{"formula": "tetragonal KAgF4", "sg": "I4/mcm", "xc": "r²SCAN+SOC", "r2SCAN gap with the coupling [eV]": 2.18}